Simulation summary

| Compound | Symmetry | Theory | Result |
|---|---|---|---|
| CeMgPd₂As₂ | P3̄m1 | DFT (r2SCAN) | unit cell volume 113.0 Å³; number of formula units Z 1; volume per atom 18.84 Å³ |
| YFe₄Co₄Ni₄ | I4/mmm | DFT (r2SCAN) | cell volume 319.3 Å³; number of atoms in the cell 26; volume per atom 12.28 Å³ |
| RbYTe₂ | R3̄m | hybrid DFT (HSE06) | volume of the unit cell (hexagonal axes) 451.0 Å³; number of atoms in the cell 12 |
| ruthenium monoaluminide | P4/mmm | r2SCAN+SOC | cell volume V 26.52 Å³; number of formula units Z 1; volume per atom 13.26 Å³ |
| RhIrP | F-43m | DFT (r2SCAN) | conventional cell volume 168.7 Å³; number of atoms in the cell 12; volume per atom 14.06 Å³ |
| Ti₂Ru₃Si | Cmmm | DFT (r2SCAN) | unit-cell volume 328.3 Å³; number of formula units Z 4 |
| SrIn2TiO6 | R32 | AM05 | volume of the unit cell (hexagonal axes) 399.9 Å³; number of formula units Z 3 |
| α-tungstic oxide | P4/nmm | DFT (PBEsol) | cell volume (8 atoms) 111.5 Å³ |